Within MACE-MPA-0 (machine-learned potential), RbInSnBr6 (space group P312) is found to have a volume of the unit cell of 376.3 Å³, a number of atoms in the cell of 9 and a volume per atom of 41.81 Å³.

Within r²SCAN+U, monoclinic Zn₄La₆O₁₃ (space group Cm) is found to have a cell volume V (Z = 2) of 654.1 Å³.

CaC2-type barium peroxide was studied in r²SCAN, where its cell volume (Z = 2) equals 99.56 Å³.

MgScAlO4 (space group R3m) was studied in DFT-LDA, where its volume of the unit cell (hexagonal axes) equals 220.1 Å³ and its number of formula units Z equals 3.

hexagonal SnTl₂Cu₃ (space group P6/mmm) was studied in r²SCAN, where its volume of the conventional unit cell (Z = 1) equals 119.2 Å³ and its volume per atom equals 19.87 Å³.

Within HSE, Pd2Ni (space group I4/mmm) is found to have a cell volume V of 83.86 Å³, a number of formula units Z of 2 and a volume per atom of 13.98 Å³.

Within rev-vdW-DF2, trigonal CuGe₂SnO₅ (space group P3m1) is found to have a unit cell volume (Z = 1) of 132.8 Å³.

monoclinic CmBr₂Cl (space group Pm) was studied in r²SCAN+rVV10, where its conventional cell volume equals 220.6 Å³ and its number of atoms in the cell equals 8.

Within r²SCAN+rVV10, triclinic CsAs₂S₄ (space group P1̄) is found to have a cell volume V (Z = 2) of 370.0 Å³.

trigonal GaIn₂N₃ (space group P3m1) was studied in r²SCAN, where its unit-cell volume (6 atoms) equals 85.08 Å³ and its volume per atom equals 14.18 Å³.

Within PET-OMAD-S (machine-learned potential), tetragonal NbTiGe (space group I4/mmm) is found to have a cell volume (12 atoms) of 199.4 Å³.

Within r²SCAN+D3(BJ), face-centered cubic Rn is found to have a unit cell volume (4 atoms) of 264.8 Å³.

trigonal Sn₃SiGeC₃ (space group P3m1) was studied in PET-OMat-S (machine-learned potential), where its cell volume (8 atoms) equals 141.6 Å³.

tetragonal ZrRuPb₂O₆ (space group I4/m) was studied in GGA-PBEsol, where its unit cell volume equals 260.0 Å³, its number of formula units Z equals 2 and its volume per atom equals 13.00 Å³.

tetragonal Sn₂Rh₂Ti₂Mg (space group I4̄2d) was studied in r²SCAN, where its unit cell volume (Z = 4) equals 492.5 Å³.

Within r²SCAN, orthorhombic Mo₄Y₄O₁₁ (space group Pbam) is found to have a unit cell volume of 956.1 Å³, a number of formula units Z of 4 and a volume per atom of 12.58 Å³.

Sc3Tl2InS6 (space group C2/m) was studied in GGA-PBEsol, where its conventional cell volume equals 529.0 Å³ and its number of atoms in the cell equals 24.

ScB7N8 (space group Cmm2) was studied in PET-OMat-S+D3(BJ) (machine-learned potential), where its volume of the conventional unit cell equals 285.3 Å³ and its number of atoms in the cell equals 32.

Within MS2, PdGa (space group P213) is found to have a conventional cell volume of 116.2 Å³ and a number of formula units Z of 4.

tetragonal RhMnHf₂ (space group P4/mmm) was studied in rSCAN, where its cell volume V (4 atoms) equals 64.53 Å³ and its volume per atom equals 16.13 Å³.

Within SevenNet-l3i5 (machine-learned potential), cubic Ir₃V (space group Pm3̄m) is found to have a unit cell volume of 56.62 Å³ and a number of formula units Z of 1.

Within r²SCAN, LuPtAs (space group P-6m2) is found to have a unit cell volume of 58.23 Å³ and a number of atoms in the cell of 3.

tetragonal IrBaSi (space group P4/nmm) was studied in r²SCAN+rVV10, where its conventional cell volume equals 165.5 Å³, its number of atoms in the cell equals 6 and its volume per atom equals 27.59 Å³.

cubic NiLuLiSi (space group F4̄3m) was studied in r²SCAN, where its unit-cell volume equals 225.8 Å³ and its number of atoms in the cell equals 16.

trigonal Sn₂AuNi (space group P3̄m1) was studied in r²SCAN, where its unit cell volume (Z = 1) equals 78.12 Å³.

Within r²SCAN+rVV10, NiGaTe2 (space group P3m1) is found to have a unit cell volume (20 atoms) of 498.4 Å³.

InGaTe2 (space group I4/mcm) was studied in HSE, where its unit cell volume (16 atoms) equals 490.7 Å³.

Lu5Se4S (space group I4/mmm) was studied in PET-OMAD-S (machine-learned potential), where its unit cell volume equals 425.9 Å³, its number of formula units Z equals 2 and its volume per atom equals 21.30 Å³.

orthorhombic Mg₃Te₂Se (space group Immm) was studied in r²SCAN, where its volume of the conventional unit cell equals 292.5 Å³ and its number of atoms in the cell equals 12.

monoclinic In₄P₃As (space group Cm) was studied in rSCAN, where its unit cell volume equals 421.5 Å³, its number of formula units Z equals 2 and its volume per atom equals 26.34 Å³.

monoclinic K₂MoO₄ (potassium molybdate) (space group C2/m) was studied in r²SCAN, where its cell volume V (Z = 4) equals 506.2 Å³ and its volume per atom equals 18.08 Å³.

Within r²SCAN, tetragonal Pd₂YO₄ (space group I4₁/a) is found to have a cell volume (Z = 4) of 330.7 Å³.